First-principles data

r2SCAN+U gives Cr5O2(PO4)2 (P-1) a bulk modulus of 68 GPa.
r2SCAN predicts that Mg$_{8}$Au (I4/mmm) has a bulk modulus of 47 GPa.
r2SCAN gives Sn$_{3}$SbAs$_{4}$ (Cmmm) a bulk modulus of 72 GPa.
r2SCAN gives TmNiAl4 (Cmcm) a bulk modulus of 104 GPa.